DFT results

Compound	Symmetry	Functional	Result
BaAuZn2P	I4mm	DFT-r2SCAN	number of electrons in occupied 5p states per Ba atom 6.0; mean energy of the filled barium 5p states measured from the Fermi level -13.65 eV; number of electrons in occupied 5d states per Au atom 9.8; mean energy of the filled gold 5d states measured from the Fermi level -4.99 eV; number of electrons in occupied 3d states per Zn atom 10; mean energy of the filled zinc 3d states measured from the Fermi level -7.58 eV
Sr2MgSnO6	Fm-3m	DFT-r2SCAN	K0 122 GPa